DFT results

r²SCAN gives orthorhombic MnFeB₂ (Amm2) a percent a-axis strain at 1% volumetric strain of 0.28, a percentage b-axis strain at 1% volumetric strain of 0.38 and a percent change in lattice parameter c per 1% change in volume of 0.34.
r2SCAN+D4 predicts that monoclinic Mg₄ZnS₃Se₂ (Cm) has a mean atomic volume of 23.1 Å³/atom.
r2SCAN+rVV10 gives Tl3CdBr6 (P21/c) a density of states at the Fermi level of 0.36 per eV per atom.
r²SCAN gives monoclinic Ba₂Ni₅Si₄ (C2/m) an average QTAIM charge of Ba of 1.25 e, an average QTAIM charge of Ni of -0.55 e and an average QTAIM charge of Si of 0.06 e.
r²SCAN predicts that CaC2-type SrC₂ (remark: elastically unstable) has a density of 3.24 g/cc. In experiments on SrC2 (I4/mmm), the density is 3.2 g/cm³ (tetragonal).
r2SCAN+rVV10 gives tetragonal Rb₂RhBr₂Cl₄ (I4/mmm) a magnitude of the Cl quadrupole coupling constant of 39.9 MHz and a Cl NQR frequency ν_NQR (highest line) of 20.0 MHz.
r2SCAN+rVV10 gives tetragonal SrCoZnP (P4/nmm) an ε″ (interband, 3 eV) of 4.8 and an ε″ (interband, 5 eV) of 5.2.
HSE06 with spin–orbit coupling predicts that holes in monoclinic Se₂O₅ (P2₁/c) has a thermopower at 900 K for a doping level of 1e+18 cm⁻³ of 760 μV/K, a thermopower at 900 K for a doping level of 1e+19 cm⁻³ of 562 μV/K, a thermopower at 900 K for a doping level of 1e+20 cm⁻³ of 364 μV/K and a thermopower at 900 K for a doping level of 1e+21 cm⁻³ of 176 μV/K.